Calculated properties

SrOBr (C2/m) (at 1.5 GPa) was studied in LDA, where its lowest zone-center optical phonon frequency (negative if imaginary) equals 85.66 cm-1.

Within r²SCAN, MgAg9Al2 (P4/mmm) is found to have an ε_2^inter(3 eV) of 7.8 and an ε_2^inter(5 eV) of 3.7.

Y6Si2Te3S (C2/m) was studied in r²SCAN+rVV10, where its shear modulus equals 46.1 GPa, its Young's modulus E equals 114 GPa, its transverse contraction ratio equals 0.23, its crystallographic density D_x equals 5.27 g cm⁻³, its bulk modulus under hydrostatic loading equals 71.5 GPa and its universal anisotropy index A^U equals 0.86.

Within r²SCAN, CaMgPtGa (Cmc21) is found to have a plasma energy of 4.39 eV, an RMS Fermi velocity of 6.27 ×10⁵ m/s, a product of electrical resistivity ρ and carrier mean free path λ of 17.1 ×10⁻¹⁶ Ω m², a minimum unscreened plasma frequency of 2.31 eV, a largest principal value of ω_p of 5.16 eV and a product of resistivity and electron mean free path along the most favourable axis of 11.6 ×10⁻¹⁶ Ω m².